Simulation summary

compound & space group & method & result \\
\hline
KPt4Bi2 & R-3m & r²SCAN+rVV10 & unit cell volume (hexagonal axes, Z = 3) 482.2 Å³ \\
Sc$_{5}$Si$_{3}$ & I4/mcm, no. 140 & r2SCAN & unit cell volume 616.1 Å³; number of atoms in the cell 32 \\
MgCdTe$_{2}$ & P3m1, no. 156 & r2SCAN & unit cell volume 414.2 Å³; number of atoms in the cell 12; volume per atom 34.51 Å³ \\
Fe$_{6}$PtPd & Fm-3m, no. 225 & PET-OMat-S (machine-learned potential) & unit cell volume 414.9 Å³; number of formula units Z 4 \\